DFT results

Mn2EuP2 [P-3m1]
functional: r2SCAN meta-GGA
lowest optical phonon frequency at Γ (imaginary shown as negative): 121.1 cm^-1

CuLiSe [F-43m]
functional: DFT (PBEsol)
lowest optical phonon frequency at Γ (imaginary shown as negative): 129.9 cm^-1

Ru2PtTi [P4/mmm]
functional: SOGGA
lowest optical phonon frequency at Γ (imaginary shown as negative): 137.2 cm^-1

Be3CdS3Se [Pmm2], uniaxial [100] strain of -1.5%
functional: HSE06 hybrid DFT
lowest optical phonon frequency at Γ (imaginary shown as negative): 69.91 cm^-1

Cu3AgPd2 [P4/mmm]
functional: HSE06 hybrid DFT
lowest optical phonon frequency at Γ (imaginary shown as negative): 97.30 cm^-1

Ga3In2Sb2As3 [Imm2]
functional: DFT (PBEsol)
lowest optical phonon frequency at Γ (imaginary shown as negative): 36.07 cm^-1

Mg2SrH6 [P4/mmm], at p = 16 GPa
functional: optB86b-vdW
lowest optical phonon frequency at Γ (imaginary shown as negative): -375.5 cm^-1

Hf2GaC [R-3m]
functional: r2SCAN meta-GGA
lowest optical phonon frequency at Γ (imaginary shown as negative): 118.5 cm^-1

ZnPbO2 [Pnma], at p = 8 GPa
functional: B3LYP
lowest optical phonon frequency at Γ (imaginary shown as negative): 32.82 cm^-1

W5Nb3 [C2]
functional: DFT (PBEsol)
lowest optical phonon frequency at Γ (imaginary shown as negative): 145.5 cm^-1
electron-phonon coupling strength λ: 0.216
electronic mean free path ℓ at 300 K: 19.88 nm

GeSi5N8 [F-43m], -1.6% uniaxial strain along [111]
functional: r2SCAN meta-GGA
lowest optical phonon frequency at Γ (imaginary shown as negative): 296.1 cm^-1
directionally averaged lattice thermal conductivity κ_L at 300 K: 90.32 W/(m·K)
in-plane (⊥ c) lattice thermal conductivity at 300 K: 89.06 W/(m·K)
phonon thermal conductivity along the c-axis at 300 K: 92.84 W/(m·K)
isotopically pure lattice thermal conductivity κ_pure at 300 K, averaged over x, y and z: 96.74 W/(m·K)

ordered Sn0.125Si0.375Ge0.5 [P3m1]
functional: DFT (PBEsol)
lowest optical phonon frequency at Γ (imaginary shown as negative): 44.10 cm^-1